According to r2SCAN+rVV10 shifted to the HSE06 gap, C$_8$H$_6$CdCl$_2$N$_4$ [Cmcm] has a direct optical absorption onset E$_{onset}$ at 1 μm⁻¹ of 3.57 eV, a theoretical optical absorption onset relative to E$_g$ of 0.36 eV, a direct optical absorption onset E$_{onset}$ at 10 μm⁻¹ of 4.79 eV, an optical absorption coefficient for vertical transitions at a wavelength of 589 nm of 0.00 per μm and an ideal solar cell efficiency for a 0.5 μm thick absorber with direct absorption only of 1.1 %. At the r2SCAN+U level, Na2ZnU2(C2O4)6·4H2O [P-1] shows a C$_{11}$ of 110 GPa, a C$_{12}$ of 17.6 GPa, a C$_{13}$ of 22.5 GPa, a C$_{22}$ of 90.0 GPa, a C$_{23}$ of 26.4 GPa and a C$_{33}$ of 69.7 GPa. At the r2SCAN+rVV10 level, amorphous Si82Y18 oxynitride with 39% N (remark: a learned potential made the glass; this method failed its lab check; its conductivities tend to be low) shows an AF thermal conductivity at 600 K of 1.12 W/(m K). At the DFT-r2SCAN level, InSe$_2$O$_5$F [C222$_1$] shows a r.m.s. amplitude of vibration of indium parallel to the a axis at 298 K of 0.101 Å, an rms displacement u$_{rms}$ of In along [010] at T = 298 K of 0.095 Å, an rms thermal displacement of In atoms parallel to c at 298 K of 0.084 Å, a r.m.s. amplitude of vibration of selenium parallel to the a axis at 298 K of 0.098 Å, an rms displacement u$_{rms}$ of Se along [010] at T = 298 K of 0.102 Å and an rms thermal displacement of Se atoms parallel to c at 298 K of 0.098 Å.